| Crystal | Space group | Case | lab value | Functional | Remark | Result |
|---|---|---|---|---|---|---|
| TaHf₂C₃ | #164 | - | - | PET-OMAD-S (machine-learned potential) | without LO-TO splitting | maximum zone-center phonon frequency (no LO-TO splitting) 658 cm-1 |
| K₂GeCl₄F₂ | #12 | - | - | r2SCAN, an upper bound | - | energy gain from the polar distortion 0.0 meV per atom; ferroelectric switching barrier 0.0 meV per atom |
| inverse spinel Zn2SnO4 | Imma | - | Zn2SnO4 (spinel, Fd-3m): density 6.393 g/cm³ (X-ray density) | DFT-r2SCAN | - | ρ 6.42 g/cm^3; energy relative to the most stable decomposition products 19 meV per atom; cohesive energy per atom 4.23 eV/atom |
| ordered Ta₀.₅Nb₀.₅S₂ | #164 | - | - | r2SCAN+rVV10 | - | calculated E_gap 0.00 eV |
| SmCaSi₂ (001) | #59 | - | - | DFT-r2SCAN | - | work function φ 2.05 eV |
| ZnBeS2 | P-4m2 | - | - | DFT-r2SCAN | - | electronic part of the relative permittivity at the r²SCAN level 5.20 |
| BiCuSe2 | P3m1 | - | - | r2SCAN+rVV10 | - | net magnetization 0.00 μB/atom |
| Co₃P₂O₁₀H₂ | #2 | - | - | r2SCAN+U | - | ρ 4.08 g/cm^3 |
| B27-TiB (001) | - | 6.7-Å-thick slab | - | DFT (LDA) | - | work function φ 3.89 eV |
| MoTiN₂ | #44 | - | - | DFT-PBEsol | - | lowest optical phonon frequency at Γ (imaginary shown as negative) 253.4 cm-1 |
| YLaO₃ | #156 | - | - | DFT-PBEsol | - | lowest optical phonon frequency at Γ (imaginary shown as negative) 119.6 cm-1; mean phonon thermal conductivity κ_ph at a temperature of 300 K 4.951 W/m-K; 300 K lattice thermal conductivity (LTC) transverse to the c axis 4.895 W/m-K; lattice thermal conductivity parallel to c (300 K) 5.063 W/m-K; average lattice thermal conductivity of the isotopically pure crystal at 300 K 4.952 W/m-K |
| Co7Ni3Ga4 | R3 | double counting: fixed, kelvin: 600 | - | PBEsol+DMFT at 600 K with a fixed double counting | - | relative DMFT spectral weight of the magnetic ions at the poorer gap edge (taken as 0 for no gap or a gap set by a wide band) 0.0 % |